Calculated properties

Compound & Space group & Theory & Unit cell volume [Å³] & Number of formula units Z & Volume per atom [Å³] \\
\hline
Ga4AlAsP4 & Imm2 & GFN1-xTB (tight binding) & 449.9 & 2 & 22.49 \\